DFT results

PBEsol gives Zr₈Mo (I4/mmm) a conventional cell volume (18 atoms) of 380.6 Å³.
r²SCAN predicts that Cs2PdCl4F (I4/mmm) has a conventional cell volume (32 atoms) of 1018 Å³.
PBE gives manganese monoxide (MnO) (P4₂/mmc) (remark: not the ground state) a conventional cell volume (4 atoms) of 46.34 Å³.
PBEsol gives Zn4S2SeTe (P3m1) a conventional cell volume of 176.4 Å³ and a number of formula units Z of 1.
WC predicts that Y₃AlO (Pm3̄m) has a conventional cell volume of 103.1 Å³ and a number of formula units Z of 1.
r2SCAN+rVV10 gives Hg2Cd3SeS4 (I-4m2) a conventional cell volume of 518.0 Å³, a number of atoms in the cell of 20 and a volume per atom of 25.90 Å³.
PET-OMAD-S (machine-learned potential) gives Ag₂Pd₃Sn (C2/m) a conventional cell volume (Z = 2) of 191.8 Å³.
r²SCAN predicts that MgAlSi (Cmcm) has a conventional cell volume (Z = 4) of 214.8 Å³ and a volume per atom of 17.90 Å³.
PBE gives ZrCu₂Cd (Fm3̄m) a conventional cell volume (16 atoms) of 264.1 Å³.
optB88-vdW predicts that Mo2SiGe (Amm2) has a conventional cell volume of 123.0 Å³ and a number of formula units Z of 2.
SevenNet-0 (machine-learned potential) gives NbRh₂ (P6₃/mmc) a conventional cell volume of 93.45 Å³ and a number of formula units Z of 2.
PBE gives BaPt₂Ge₂ (P4/nmm) a conventional cell volume of 213.6 Å³ and a number of atoms in the cell of 10.
HSE06+D3(BJ) predicts that C₂₀H₈N₂S₄ (P2₁) has a conventional cell volume of 807.4 Å³, a number of formula units Z of 2 and a volume per atom of 11.87 Å³.
r2SCAN+rVV10 predicts that Tl₃Ce₂PuS₆ (C2/m) has a conventional cell volume of 665.3 Å³, a number of formula units Z of 2 and a volume per atom of 27.72 Å³.
PET-MAD-S 1.6 (machine-learned potential) predicts that TaNbGaC (Pm) has a conventional cell volume (Z = 2) of 114.1 Å³ and a volume per atom of 14.27 Å³.
HSE06 predicts that ZrScAg₂Ga₂ (C2/m) has a conventional cell volume of 223.1 Å³ and a number of atoms in the cell of 12.
r²SCAN gives cubic barium disilicide a conventional cell volume of 306.2 Å³ and a number of atoms in the cell of 12.
r²SCAN predicts that CuCoCr₃Te₆ (P312) has a conventional cell volume (Z = 1) of 251.8 Å³.
PBE gives Zr₃ScInGa (P3m1) a conventional cell volume of 128.4 Å³ and a number of atoms in the cell of 6.
PBEsol gives CaPd₃Au₂ (Cmmm) a conventional cell volume (12 atoms) of 221.7 Å³ and a volume per atom of 18.48 Å³.
r²SCAN gives Pb₂Cu₂OF₆ (P1) a conventional cell volume (22 atoms) of 322.1 Å³ and a volume per atom of 14.64 Å³.
r²SCAN predicts that CaLaAlO₄ (I4mm) has a conventional cell volume of 169.1 Å³ and a number of formula units Z of 2.
PET-OMat-S (machine-learned potential) gives Co3C (R-3c) a conventional cell volume (hexagonal axes) of 231.2 Å³, a number of formula units Z of 6 and a volume per atom of 9.635 Å³.
PBEsol predicts that Na₃LiCu₄O₄ (Imm2) has a conventional cell volume of 338.9 Å³ and a number of atoms in the cell of 24.